Simulation summary

| compound | space group | functional | result |
|---|---|---|---|
| Cm6OsBr10 | P-1, triclinic | r2SCAN+rVV10 | formation energy per atom -1.67 eV atom⁻¹ |
| HoPtGa | Pnma | r2SCAN meta-GGA | shear modulus μ 35.2 GPa; modulus of elasticity in tension 96.6 GPa; Poisson's ratio 0.37; mass per unit volume 12.5 g/cm^3; inverse volume compressibility 125 GPa; universal elastic anisotropy index 1.1 |
| Cu4Hg | I4/m, tetragonal | WC | formation energy per atom 0.01 eV atom⁻¹ |
| CrSO4F | C2/c, monoclinic | r2SCAN+U | computed band gap 3.11 eV |
| Li2MnF5 | C2/c | r2SCAN+U | 46 component of the elastic stiffness tensor in Voigt notation -1.6 GPa |
| Rb2Gd2Te3S | P3m1 | r2SCAN+rVV10 | energy above the convex hull 30 meV/atom; cohesive energy per atom 4.33 eV atom⁻¹; mass per unit volume 5.39 g/cm^3; formation energy per atom including spin-orbit coupling -1.725 eV atom⁻¹ |
| LiFeF6 | R-3 | RPA@r2SCAN | formation energy per atom -2.05 eV atom⁻¹ |
| CsDyMo2O8 | P2/c | r2SCAN meta-GGA | ε(0) 10.4 |